First-principles data

Compound  Symmetry  Theory  Result
Ag2BeGeTe4  I-42m  r2SCAN meta-GGA  unit cell volume 461.8 Å³; number of atoms in the cell 16
K2BiPb3  R-3m  vdW-DF-cx  unit cell volume (hexagonal axes) 635.5 Å³; number of formula units Z 3; volume per atom 35.31 Å³
Hf4CN2  I-4m2  rev-vdW-DF2  unit cell volume 188.5 Å³; number of formula units Z 2; volume per atom 13.47 Å³
Bi2O2Se (bismuth oxyselenide)  I4/mmm  DFT (PBE)  unit cell volume (10 atoms) 191.3 Å³; volume per atom 19.13 Å³
tetragonal cesium superoxide  -  revPBE  unit cell volume (6 atoms) 161.8 Å³
Cs2Na3LiAs2  Pm  DFT (PBEsol)  unit cell volume 251.0 Å³; number of formula units Z 1; volume per atom 31.38 Å³
NiAlF5  Immm  MACE-MPA-0 (machine-learned potential)  unit cell volume (Z = 2) 163.9 Å³
C7H5Br2NO2  P-1  HSE06+D3(BJ)  unit cell volume (34 atoms) 416.8 Å³
KCu2NiF7  C2/c  PBE+U  unit cell volume (Z = 4) 594.4 Å³
Mn3FeSi4  R3  revPBE  unit cell volume (hexagonal axes, Z = 3) 276.1 Å³
CaY2Ag3  P4/mmm  r2SCAN meta-GGA  unit cell volume (Z = 1) 145.4 Å³; volume per atom 24.24 Å³
GaAl2PAs2  I-4m2  DFT-LDA  unit cell volume (12 atoms) 258.8 Å³